Calculated properties

compound, symmetry, theory, EFG Vzz (N) [×10²¹ V/m²], N quadrupolar asymmetry parameter ηQ, N quadrupolar coupling constant CQ (absolute value) [MHz], highest zero-field quadrupole resonance frequency of the N nuclei [MHz]
ZnMn2CrN, "P4/mmm, #123", r2SCAN, -2.38, 0.00, 1.18, 0.881